First-principles data

BeMg₃O₄ (P6₃mc) was studied in DFT-PBEsol, where its volume of the conventional unit cell (Z = 2) equals 167.8 Å³ and its volume per atom equals 10.49 Å³. Within Stillinger-Weber (force field), Zn₃Cd₃S₄Se₂ (P3m1) is found to have a volume of the conventional unit cell (12 atoms) of 278.7 Å³ and a volume per atom of 23.23 Å³.